Computed values

With r²SCAN, we obtain for PtAuZn4 [C2/m, monoclinic] a unscreened plasma energy of free electrons of 7.63 eV, a least unscreened plasma energy over polarisations of 6.74 eV, a lowest plasmon of 14.26 eV, a plasmonic quality −ε1/ε2 at 633 nm of 1.2, a sunlight absorbed by an opaque piece of 26 % and a daylight through a 10 nm film of 33 %.
With r²SCAN, we obtain for the (10-11) surface of CaAl2Ge2 [P-3m1] (ending in Al over Ge) an outer atoms move out from slab middle (Al) of -0.34 Å.
With r²SCAN+rVV10, we obtain for Sr6RhAu [C2/m, monoclinic] an interband ε2 (3 eV) of 3.8 and an interband ε2 (5 eV) of 1.9.
With HSE06, we obtain for Sr4GeTe2 [I-42d, tetragonal] a theoretical least direct gap of 1.61 eV.
With r²SCAN+rVV10, we obtain for Ba2ICl3 [P-4m2, tetragonal] a theoretical band gap of 4.72 eV.
Calculations on C9H10AgNO3 [P21, monoclinic] with r²SCAN+rVV10 yield an electron density of states mass of 3.6 m_e, an effective density of conduction states at 300 K of 1.7e+20 per cm³, a distance to the next conduction band of 0.00 eV, a hole mass of 2.3 m_e, a hole density of states mass of 2.2 m_e and an effective density of valence states at 300 K of 8.2e+19 per cm³.
With r²SCAN+U, we obtain for Co3OF5 [Pm, monoclinic] an energy of formation of -2.09 eV per atom.
Calculations on HfSe [P63/mmc, hexagonal] with SevenNet-l3i5 (machine-learned potential) yield an energy of formation of -1.10 eV per atom.